{"formula": "tetragonal CuInAg", "sg": "No. 107", "xc": "DFT (LDA)", "unit cell volume [Å³]": 96.56, "number of atoms in the cell": 6}
{"formula": "cubic CoPt", "sg": "No. 221", "xc": "SevenNet-l3i5 (machine-learned potential)", "unit cell volume [Å³]": 27.21, "number of atoms in the cell": 2}
{"formula": "Ti4AsPS4", "sg": "P2/m", "xc": "HSE06+D3(BJ)", "unit cell volume (10 atoms) [Å³]": 168.2, "volume per atom [Å³]": 16.82}
{"formula": "cubic GeTiO3", "sg": "No. 221", "xc": "SevenNet-l3i5 (machine-learned potential)", "unit cell volume [Å³]": 58.44, "number of atoms in the cell": 5}
{"formula": "hexagonal Lu (lutetium)", "sg": "No. 194", "xc": "DFT-PBEsol", "unit cell volume (2 atoms) [Å³]": 55.01}
{"formula": "orthorhombic Ca3CdO4", "sg": "No. 47", "xc": "DFT-PBEsol", "unit cell volume [Å³]": 106.7, "number of atoms in the cell": 8, "volume per atom [Å³]": 13.34}
{"formula": "hexagonal CeZnGe", "sg": "No. 194", "xc": "DFT-PBEsol", "unit cell volume (6 atoms) [Å³]": 123.9}
{"formula": "monoclinic MnFe3As4", "sg": "No. 6", "xc": "DFT-r2SCAN", "unit cell volume (8 atoms) [Å³]": 117.7, "volume per atom [Å³]": 14.71}